Computed values

* glassy C$_{35}$H$_{34}$Si$_{31}$ (mass density 2.326 g cm⁻³): r2SCAN+rVV10 (remark: a learned potential made the glass; this method failed its lab check; its conductivities tend to be low) Allen-Feldman thermal conductivity at room temperature 0.951 W/m·K, thermal diffusivity (300 K) 0.475 mm²/s
* Pna21 ZnSiN2(010) on Cmc21 Zn2PN3(100): r2SCAN+rVV10 interface separation energy 3.69 J/m2, shortest nearest-neighbour distance across the interface 1.84 Å, interfacial dipole shift 1.33 eV
* monoclinic C$_{7}$H$_{12}$AlBCl$_{6}$N$_{2}$ [P2$_{1}$]: r2SCAN+rVV10 average QTAIM atomic volume of N 10.6 Å3, average QTAIM atomic volume of H 6.4 Å3, average QTAIM atomic volume of Al 4.5 Å3, average QTAIM atomic volume of B 2.7 Å3, average QTAIM atomic volume of C 9.5 Å3, average QTAIM atomic volume of Cl 33.8 Å3
* monoclinic Cd3AsClI2 [Pm]: HSE12s lowest q = 0 optical phonon frequency ν$_{opt}$ (minus sign if imaginary) 24.99 1/cm
* tetragonal Y$_{2}$RuPd$_{3}$Si$_{4}$ [P$\bar{4}$m2]: r2SCAN enthalpy of formation -0.97 eV atom⁻¹
* tetragonal ordered Mg$_{0.5}$Hg$_{0.25}$Zn$_{0.25}$S [I$\bar{4}$2m], substitutional lithium impurity at the zinc site, in the growth that favours it most: r2SCAN with HSE06 band edges formation energy at the VBM for charge state +1 0.27 eV, formation energy at the VBM for charge state -1 1.79 eV
* amorphous Si68B22Mg10 oxynitride with 67% N: r2SCAN+rVV10 (remark: a learned potential made the glass) isochoric specific heat capacity from harmonic phonons at 100 K 0.201 J/(g K), isochoric specific heat capacity from harmonic phonons at 150 K 0.360 J/(g K), isochoric specific heat capacity from harmonic phonons at 200 K 0.505 J/(g K), isochoric specific heat capacity from harmonic phonons at 250 K 0.632 J/(g K), isochoric specific heat capacity from harmonic phonons at room temperature 0.741 J/(g K), isochoric specific heat capacity from harmonic phonons at 400 K 0.907 J/(g K)
* alpha-quartz GeO2 [P3121], Si on Ge's site next to Y on Ge's site: HSE06 (remark: Si_Ge–Y_Ge can rearrange into a lower defect; the host may rearrange around Si_Ge–Y_Ge(+1); Y_Ge can rearrange into a lower defect; the host may rearrange around Y_Ge(+1)) association energy for $\mathrm{Si_{Ge}}$[0] + $\mathrm{Y_{Ge}}$[+] → ($\mathrm{Si_{Ge}}$–$\mathrm{Y_{Ge}}$)[+] (> 0 is attractive) 0.10 eV
* orthorhombic Cs$_{2}$HfBi$_{2}$ [Ibam]: r2SCAN+rVV10 Cs 5p electron count per atom (filled states) 6.0, occupied Cs 5p band center relative to the valence band maximum -9.73 eV, Hf 5d electron count per atom (filled states) 2.7, Bi 6s electron count per atom (filled states) 1.7, occupied Bi 6s band center relative to the valence band maximum -10.37 eV, Bi 6p electron count per atom (filled states) 4.1
* SmAg(C2O4)(SO4)·2H2O [P21/c]: r2SCAN+rVV10 Ag 4d electron count per atom (filled states) 9.9, occupied Ag 4d band center relative to the valence band maximum -1.30 eV, Sm 5d electron count per atom (filled states) 1.1, occupied Sm 5d band center relative to the valence band maximum -5.13 eV, H 1s electron count per atom (filled states) 0.4, occupied H 1s band center relative to the valence band maximum -8.04 eV
* zircon-type ZrSiO$_{4}$, phosphorus diffusing interstitially, q = -1: HSE06 migration barrier height along [0 0 1] 0.90 eV
* GaAlN2 [Pmc21], at 600 K: r2SCAN cubic-to-harmonic force ratio in percent at classical thermal displacements 18, four-phonon percentage of the total scattering rate of heat-carrying phonons 5, 100 × κ$_{C}$/(κ$_{P}$ + κ$_{C}$) 0.00